{"compound": "Ac1 Ni1 Sn2", "space_group": "Cmcm", "method": "r2SCAN", "energy above the convex hull [meV per atom]": 0.0, "atomization energy per atom [eV atom⁻¹]": 4.34, "Fermi-level density of states [per eV per atom]": 0.45, "Sommerfeld parameter γ from the bare DOS at EF [mJ/(mol K²)]": 4.28, "ρ_calc [g/cm^3]": 8.71, "spin-orbit-corrected formation energy per atom [eV atom⁻¹]": -0.661}
{"compound": "beta-Cs2SO4", "method": "r2SCAN", "S_vib at 50 K [J/(mol K)]": 42.0, "S_vib at 100 K [J/(mol K)]": 95.2, "S_vib at 200 K [J/(mol K)]": 163.8, "S_vib at 298 K [J/(mol K)]": 211.4, "S_vib at 600 K [J/(mol K)]": 311.5, "S_vib at 1000 K [J/(mol K)]": 394.1, "observed": "standard entropy 211.9 J/(mol K) (orthorhombic, 298 K)"}
{"compound": "La2Ni4CuSi3", "space_group": "P-4m2", "method": "r2SCAN", "energy above the convex hull [meV per atom]": 30, "atomization energy per atom [eV atom⁻¹]": 5.07, "Fermi-level density of states [per eV per atom]": 0.66, "Sommerfeld parameter γ from the bare DOS at EF [mJ/(mol K²)]": 15.5, "ρ_calc [g/cm^3]": 6.82}
{"compound": "Cr1 Mo2 N4 Ru1 (10-10)", "space_group": "P-3m1", "system": "film 7.3 angstroms in thickness", "method": "PBEsol+DMFT", "γ [mJ/(mol K²)]": 41.928}
{"compound": "Ga1 Rh2 Zn5", "space_group": "Pbam", "method": "r2SCAN", "energy above the convex hull [meV per atom]": 43, "atomization energy per atom [eV atom⁻¹]": 3.00, "Fermi-level density of states [per eV per atom]": 0.37, "Sommerfeld parameter γ from the bare DOS at EF [mJ/(mol K²)]": 6.96, "ρ_calc [g/cm^3]": 9.17}
{"compound": "Co1 Ge2", "space_group": "I4/mcm", "method": "PBEsol+DMFT", "γ [mJ/(mol K²)]": 3.993}
{"compound": "Ge1 Hf3 O8", "space_group": "P-43m", "method": "r2SCAN", "lowest optical-branch frequency at the BZ center (negative for an imaginary mode) [cm⁻¹]": 106.5, "coefficient of linear expansion at 300 K averaged over the three principal axes [10⁻⁶/K]": 5.765, "mode-averaged Grüneisen parameter at T = 300 K": 1.536, "Cp at 300 K [J/(mol K)]": 220.1, "entropy at 298.15 K [J/(mol K)]": 211.1}
{"compound": "Mg3 Ni5 O8", "space_group": "R-3m", "method": "r2SCAN+U", "S_vib at 50 K [J/(mol K)]": 5, "S_vib at 100 K [J/(mol K)]": 40, "S_vib at 200 K [J/(mol K)]": 155, "S_vib at 298 K [J/(mol K)]": 267, "S_vib at 600 K [J/(mol K)]": 510, "S_vib at 1000 K [J/(mol K)]": 706}